r2SCAN meta-GGA run on Li4Be3(PO4)3Cl (P-43n) finished: frequency of the strongest Raman-active phonon = 1004 cm-1, percentage share of the strongest Raman line in the spectrum's area = 51, scattering efficiency per unit path length and solid angle of the strongest Raman peak = 31 ×10⁻⁹ per cm per sr, Raman efficiency summed over all modes = 60 ×10⁻⁹ per cm per sr, mean ε_∞ = 2.41
r2SCAN meta-GGA run on 6H-silicon carbide finished: frequency of the strongest Raman-active phonon = 790 cm-1, percentage share of the strongest Raman line in the spectrum's area = 34, scattering efficiency per unit path length and solid angle of the strongest Raman peak = 51 ×10⁻⁹ per cm per sr, Raman efficiency summed over all modes = 150 ×10⁻⁹ per cm per sr, mean ε_∞ = 6.61 [measured: electronic permittivity 6.52 (6H)]